Calculated properties

Y₃Mg₂Ir₂PtZn [#38], (001) surface plane, half a plane of Zn termination above 2 Y by DFT (r2SCAN) => WF 2.85 eV
Y₂Rh₃Pt [#166], (10-11) surface plane, half a plane of Y termination above Rh by DFT (r2SCAN) => WF 3.62 eV
Cu₃Al [#59], (001) surface plane by DFT (r2SCAN) => WF 4.76 eV
Zr₃Si [#86], (111) surface plane by DFT (r2SCAN) => WF 3.53 eV
Ca2Mg2Cu3Zn12 [R-3m], (01-12) surface by DFT (r2SCAN) => WF 3.69 eV
dyscrasite (Ag₃Sb) [#25], (010) surface plane, 2 Ag termination above AgSb by DFT (r2SCAN) => WF 4.46 eV
ordered Ga₀.₅Al₀.₅P [#166], (0001) surface plane, 12.9 Å thin film by SG4 => WF 4.40 eV
Co₄Pt [#87], (231) surface plane by DFT (r2SCAN) => WF 4.65 eV
marcasite-type OsAs₂, (101) surface plane, As termination above Os by DFT (r2SCAN) => WF 4.98 eV
VW, (001) film, about 9 Å thick ({110} on the underlying cubic axes), with Hf for the outermost V by DFT (r2SCAN) => WF 4.80 eV
ZrSnTe₄ [#10], (001) surface plane by DFT (r2SCAN) => WF 5.52 eV
ThAu [#63], (110) surface plane, Th termination above Au by DFT (r2SCAN) => WF 2.91 eV